First-principles data

According to r2SCAN with HSE06 band edges, a missing magnesium atom in normal spinel magnesium aluminate (in the growth limit that most favours this defect) has an E_form (EF at midgap) of 1.82 eV.
At the DFT-r2SCAN level, Sc₆Ag₅Zn (space group Cmmm, orthorhombic) shows an electric field gradient Vzz at Zn of 0.55 ×10²¹ V/m², an EFG asymmetry parameter η at the Zn site of 0.48, an absolute value of eQV_zz/h at the zinc nucleus of 1.62 MHz and a highest zero-field quadrupole resonance frequency of the Zn nuclei of 0.467 MHz.
According to DFT-r2SCAN, Sc₃NiAl₃Ge₂ (space group P6̄2m, hexagonal) has an average Bader volume per Sc atom of 11.5 Å³, an average Bader volume per Ni atom of 26.5 Å³, an average Bader volume per Al atom of 10.9 Å³ and an average Bader volume per Ge atom of 29.0 Å³.
At the r2SCAN+rVV10 with HSE06 band edges level, phosphorene on antimonene (remark: this method failed a lab check: barrier for holes) shows a valence-band edge of antimonene above that of phosphorene of 0.394 eV.
At the DFT-PBEsol level, TaNb₃N₄ (space group P2₁/m, monoclinic) (pressurized to 3 GPa) shows a mean atomic volume of 10 Å³/atom.
According to r2SCAN+rVV10 shifted to the HSE06 gap, Tl₃PmAc₂S₆ (space group C2/m, monoclinic) (remark: 4f levels left out) has a direct absorption onset at α = 1 μm⁻¹ of 3.21 eV, a computed blueshift of the absorption onset from the bandgap of 0.58 eV, a direct absorption onset at α = 10 μm⁻¹ of 3.89 eV, a direct optical absorption coefficient α at λ = 589 nm of 0.00 per μm and an ideal solar cell efficiency η (thickness L = 0.5 μm, direct absorption) of 3.2 %.
According to DFT-HSE06, CuAlGeSiAs₄ (space group I4̄, tetragonal) has a mean atomic volume of 22 Å³/atom.
At the DFT-r2SCAN level, B and Ni on each other's sites in Ni3B (space group Pnma) (charge: 0) shows a total energy change on exchanging the positions of two nearby atoms of 2.95 eV.
At the MACE-MPA-0 (machine-learned potential) level, CdZn₄O₅ (space group R3m, rhombohedral) (+1% biaxial strain parallel to (0001)) shows a lowest zone-center optical phonon frequency (negative if imaginary) of 42.32 cm-1.
At the r2SCAN+rVV10 level, La5BiAs4 (space group I4/mmm) (remark: metallic, and in good metals electrons carry most of the heat) shows a ratio of bulk modulus to shear modulus of 1.63, a longitudinal wave speed cL of 4.32 km s⁻¹, a transverse elastic wave velocity vt of 2.51 km s⁻¹, a Debye sound velocity vD of 2.78 km s⁻¹, a Debye temperature of 264 K and a minimum lattice thermal conductivity κ_min of 0.53 W/(m K).
According to DFT-r2SCAN, Hf2Cr3Si (space group R-3m) has an absolute value of eQV_zz/h at the chromium nucleus of 17.6 MHz, a highest zero-field quadrupole resonance frequency of the Cr nuclei of 9.20 MHz, an electric field gradient Vzz at Si of -2.52 ×10²¹ V/m² and an EFG asymmetry parameter η at the Si site of 0.01.
At the r2SCAN with spin-orbit coupling level, Ba₈Bi₃C₆H₆Te₃I₄F₁₅ (space group P3, trigonal) shows a VB-edge spin splitting Δv from r2SCAN of 0.000 meV, a linear-in-k spin-splitting parameter of the valence band edge from r²SCAN of 0.00 eV Å, a r2SCAN Rashba fraction of the VBM spin texture of 0.00 %, a CBM spin splitting (r2SCAN) of 245 meV and a linear spin-splitting coefficient at the conduction band minimum (r2SCAN) of 2.48 eV Å.